Calculated properties

Formula, Symmetry, System, Theory, Result
Rh₃Te₂, Cmcm, (110) facet, r²SCAN, surface energy γ 0.67 J/m2
Bi₂Cu₂ZrO₄S₂, I4/mmm, -, HSE, calculated electronic band gap 1.31 eV
Ca₃Ta₂O₈, Cmce, at T = 600 K, r²SCAN, a-axis lattice thermal conductivity of a single 100 nm grain 2.3 W/mK; κL ∥ b (within one 100 nm grain) 1.6 W/mK; c-axis lattice thermal conductivity of a single 100 nm grain 2.0 W/mK
AlB2-type ZrB₂, P6/mmm, -, HSE06 with spin–orbit coupling, σaa/τ at zero doping and T = 300 K 490 ×10¹⁸ per Ω m s; σaa/τ at zero doping and T = 600 K 480 ×10¹⁸ per Ω m s; σaa/τ at zero doping and T = 900 K 480 ×10¹⁸ per Ω m s; intrinsic c-axis conductivity normalised by the relaxation time τ at 300 K 450 ×10¹⁸ per Ω m s; intrinsic c-axis conductivity normalised by the relaxation time τ at 600 K 450 ×10¹⁸ per Ω m s; intrinsic c-axis conductivity normalised by the relaxation time τ at 900 K 450 ×10¹⁸ per Ω m s